Simulation summary

Ni₄Fe₃Pt in No. 139 | EAM (force field) | unit cell volume (Z = 2): 179.7 Å³ | volume per atom: 11.23 Å³
ZrCuAg in I4mm | GGA-PBEsol | unit-cell volume: 99.83 Å³ | number of formula units Z: 2
Zr3SnO8 in I-42m | GGA-PBE | volume of the conventional unit cell: 280.4 Å³ | number of atoms in the cell: 24 | volume per atom: 11.68 Å³
MgLaLuO₄ in No. 39 | SevenNet-l3i5+D3(BJ) (machine-learned potential) | cell volume: 358.1 Å³ | number of atoms in the cell: 28
MnCoPI in No. 156 | PET-OMat-S (machine-learned potential) | unit cell volume: 71.98 Å³ | number of formula units Z: 1 | volume per atom: 18.00 Å³
Na₆Ga₂As₃P in No. 8 | GGA-PBEsol | unit cell volume (24 atoms): 570.9 Å³
MoSiC₂ in No. 156 | LDA | conventional cell volume: 44.99 Å³ | number of atoms in the cell: 4 | volume per atom: 11.25 Å³
rubidium tetrachloroaurate(III) in No. 15 | optB86b-vdW | unit-cell volume: 682.6 Å³ | number of formula units Z: 4 | volume per atom: 28.44 Å³
VCoSi in No. 62 | MACE-MPA-0 (machine-learned potential) | cell volume V (Z = 4): 144.6 Å³ | volume per atom: 12.05 Å³
K2TiAs2 in Ibam | GGA-PBE | volume of the unit cell: 642.8 Å³ | number of atoms in the cell: 20 | volume per atom: 32.14 Å³
HfZrGe₂O₈ in No. 8 | MACE-MPA-0 (machine-learned potential) | cell volume (24 atoms): 318.7 Å³
RbVCl₆ in No. 12 | GGA-PBEsol | conventional cell volume: 442.0 Å³ | number of atoms in the cell: 16
aluminium in No. 223 | r²SCAN | unit-cell volume: 130.6 Å³ | number of atoms in the cell: 8
Mg2SnPBr3 in P-3m1 | r2SCAN+rVV10 | volume of the unit cell: 351.1 Å³ | number of formula units Z: 2
Mg₂ZnCdSeTe₃ in No. 6 | r²SCAN | cell volume V: 247.9 Å³ | number of atoms in the cell: 8
Sr₂Pd₆Si in No. 164 | r²SCAN | unit-cell volume: 168.0 Å³ | number of formula units Z: 1 | volume per atom: 18.67 Å³